DFT results

| Crystal | Symmetry | Functional | DOS(EF) [per eV per atom] |
|---|---|---|---|
| monoclinic Ca2Pt2ZnSn3 | Cm, #8 | r2SCAN meta-GGA | 0.30 |